First-principles data

[r2SCAN with HSE06 band edges] Ag2Ta4O11 [R-3c], F on O's site, site 36f at 0.03 0.28 0.53, in equilibrium with the phases into which the crystal would decompose (remark: further charges may be stable): formation energy E_f of the defect with charge +1 for a Fermi level at the top of the valence band = -1.52 eV, formation energy E_f of the defect with charge 0 for a Fermi level at the top of the valence band = 2.61 eV
[r2SCAN+rVV10] MoInOCl4 [C2, No. 5]: formation energy per atom = -1.36 eV atom⁻¹
[r2SCAN+rVV10] In4As3S [I-42m, No. 121]: average Bader volume of In = 24.4 Å3, average Bader volume of As = 33.5 Å3, average Bader volume of S = 31.0 Å3
[r2SCAN] GaGeP [P3m1], +4.5% shear strain between [0001] and [11-20]: lowest zone-center optical phonon frequency (negative if imaginary) = 65.33 cm-1
[MS0] Ni2CuSn [Ama2, No. 40], 4 GPa: calculated band gap Eg = 0.00 eV
[r2SCAN] Y2Mn3Si5 [Cm]: net spin moment = 0.01 μB/atom
[PBEsol+D3] SeOF2 (seleninyl fluoride) [P2_1/m, No. 11], 4 GPa: calculated band gap Eg = 3.76 eV
[r2SCAN+rVV10] La6RuBi2 [P-62m, No. 189]: magnetisation μ0M = 0.10 T, spin polarisation P(EF) = -14 %
[r2SCAN+rVV10] Sr3SnSe4 [Pmm2]: hull distance = 20 meV atom⁻¹, E_coh = 4.40 eV atom⁻¹, crystallographic density Dx = 4.85 g/cm3, formation energy per atom including spin-orbit coupling = -1.887 eV atom⁻¹
[r2SCAN+rVV10] V2CS2 [R-3m, No. 166]: bare Drude plasma energy = 3.22 eV, smallest eigenvalue of the unscreened plasma frequency tensor = 1.29 eV, lowest plasmon energy = 8.28 eV, solar absorptivity of the opaque material = 54 %, T_vis of a 10 nm film = 26 %, spectral width of the hyperbolic regime = 0.14 eV
[r2SCAN] Ti2InN [P6_3/mmc, No. 194], under uniaxial strain of -0.8% in the [1-100] direction: calculated band gap Eg = 0.00 eV [observed: unstrained Ti2InN (Cr2AlC type, P63/mmc): band gap = 0 eV (a metal, no gap)]
[r2SCAN] Fe4AlSi3 [P4/mmm, No. 123]: bulk modulus B = 260 GPa
[r2SCAN+U+rVV10] LaAg2MnCl8 [P-1]: silver electric field gradient (Vzz) = -6.34 ×10²¹ V/m², asymmetry parameter η of the Ag EFG tensor = 0.74, lanthanum electric field gradient (Vzz) = 13.7 ×10²¹ V/m², asymmetry parameter η of the La EFG tensor = 0.20, modulus of the lanthanum nuclear quadrupole coupling e²Qq/h = 68.3 MHz, maximum lanthanum nuclear quadrupole resonance (NQR) frequency = 14.6 MHz
[r2SCAN] Ca3(BO3)2 (calcium orthoborate) [R-3c, No. 167], at T = 300 K: intragranular κ_lat along the a axis (grain size 100 nm) = 2.0 W/m·K, single-grain lattice thermal conductivity κl (b axis, 100 nm grain) = 2.0 W/m·K, κL along c in a single 100 nm grain = 1.9 W/m·K
[r2SCAN] TiIrPdZn [I-4m2, No. 119]: D(EF) with spin-orbit interaction = 0.33 per eV per atom
[r2SCAN] Ta4IrCu3 [Pmmm, No. 47], uniaxial [010] strain of +2.25%, laterally clamped: density of states N(E) averaged over approximately EF ± 0.2 eV = 0.746 states/eV per atom, strain energy per atom = 5.783 meV atom⁻¹, axial stress under uniaxial loading (tensile positive) = 5.479 GPa
[r2SCAN] MgWRu2 [Fm-3m, No. 225]: formation energy per atom = -0.18 eV atom⁻¹
[HSE06] YAgAl [P-6m2, No. 187], neutral Y-on-Ag antisite defect, 36 atoms/cell: density of states N(E) averaged over approximately EF ± 0.4 eV = 0.456 states/eV per atom
[r2SCAN] double perovskite Ba2GdSbO6 (remark: the magnetic order is undecided): largest atomic magnetic moment = 6.83 μB, magnetisation μ0M = 0.53 T, ferromagnetic stabilization energy relative to the lowest competing magnetic order = 0.0 meV per magnetic atom
[r2SCAN] Ti3GeC2 [P6_3/mmc, No. 194], C 1s core level, reference: graphite, in space group 194: Fermi-referenced EB = 281.89 eV, shift in binding energy = -2.51 eV, initial-state contribution to the binding energy shift = -1.26 eV, BE shift due to core-hole screening = -1.25 eV
[r2SCAN] CaLaGaAl [F-43m, No. 216]: formation energy per atom = -0.42 eV atom⁻¹
[r2SCAN] Ge5Te6 [C2/c, No. 15]: volume per atom = 31.4 A^3/atom
[the study of doping limits (r2SCAN, against HSE06's band edges)] Al2Si2O7 [C2/c]: n-type doping limit below the conduction band minimum = 1.584 eV, p-type pinning energy relative to the VBM = 1.21 eV
[r2SCAN] RuRhGa2 [Fm-3m]: C_abs/V of a small sphere in water (400–700 nm) = 16 μm²/μm³, C_abs/V of a small sphere in water (700–1350 nm) = 10 μm²/μm³